When the (101) facet of Sr3Fe2O5 in #71 (half a layer of Sr termination above Sr and O, from the bulk band edges) is calculated with r2SCAN+U, the surface electron affinity is 0.42 eV. When Mg3Co2Cu in #65 is calculated with HSE (remark: without LO-TO splitting), the top optical phonon is 333 cm-1. We ran BEEF-vdW on MgVGaO4 in #74 and found that its density of states within about 0.4 eV of the Fermi level is 0.346 states/eV per atom, its spin polarisation near the Fermi level is 98.48 % and its largest spin moment on one atom is 1.811 μB. We ran r2SCAN+rVV10 shifted to the HSE06 gap on ordered Ca3Sb1.5As0.5 in #14 and found that its calculated onset above band gap is 0.37 eV, its onset of direct absorption at 10 per μm is 2.12 eV, its direct absorption at 589 nm is 8.6 per μm and its efficiency of an ideal solar cell 0.5 μm thick by direct absorption is 20.5 %. When Ag2Li2TiS4 in #121 is calculated with GGA-PBEsol, the volume is 20.3 Å³/atom. When the (101) surface of YFe2Si2 in I4/mmm (ending in half a plane of Y over Fe) is calculated with r²SCAN, the work function is 3.24 eV. When Zr5AlSb3 in #193 is calculated with r²SCAN, the net moment is 0.00 μB/atom. We ran r²SCAN on GdCuO2 in #166 and found that its bulk over shear modulus is 3.77, its longitudinal sound speed is 5.04 km/s, its transverse sound speed is 2.23 km/s, its mean sound speed is 2.52 km/s, its Debye temperature is 297 K and its minimum lattice thermal conductivity is 0.83 W/(m K). We ran r²SCAN on Ba2YTiO6 in Fm-3m and found that its highest NQR line (O) is 0.510 MHz. We ran r2SCAN + spin-orbit coupling on Sr2Ca3Sb4 in #14 (remark: The undoped crystal's own electrons and holes change the coefficient by 10 μV/K or more up to 10¹⁸ per cm³ at 300 K, up to 10²⁰ at 600 K and up to 10²⁰ at 900 K, and the second set's often at heavier doping and lower temperature too. Those values, of which some even have their sign reversed, hang on the gap, and on giving electrons and holes the same relaxation time. r2SCAN usually makes a gap too narrow. HSE06 gives these bands a gap of 0.52 eV) and found that its undoped Seebeck coefficient (300 K) is -76 μV/K, its undoped Seebeck coefficient (600 K) is -88 μV/K and its undoped Seebeck coefficient (900 K) is -93 μV/K. We ran HSE06 + spin-orbit coupling on the interface of In0.875Al0.125P0.9375Sb0.0625 with In0.25Al0.75P0.5Sb0.5 on a (110) InP substrate and found that its electron barrier from the first layer into the second is 0.403 eV and its calculated first layer's gap is 1.29 eV. When CuMgPu2O8 in #65 is calculated with r²SCAN (remark: has imaginary modes; may be too low, without LO-TO splitting), the highest phonon frequency is 741 cm-1.